Q: What does DFT-r2SCAN give for HfMnGa in P63/mmc?
A: The states at the Fermi level is 0.41 per eV per atom.

Task: estimate the DFT-r2SCAN result for Co9 Nb2 V1 in P4/mmm, #123.
Answer: mean Bader charge (Nb) 1.20 e, mean Bader charge (V) 1.09 e and mean Bader charge (Co) -0.39 e

Q: What does DFT-r2SCAN give for Ag6 Ba1 Ca5 in Cmmm, #65?
A: The mean Bader charge (Ba) is 1.06 e, the mean Bader charge (Ca) is 1.34 e and the mean Bader charge (Ag) is -1.29 e.

Task: estimate the r2SCAN+rVV10 result for (C6H18N2)Cl2 in P-1, #2.
Answer: energy above hull 118 meV/atom, cohesive energy 3.89 eV/atom and density 1.33 g/cm³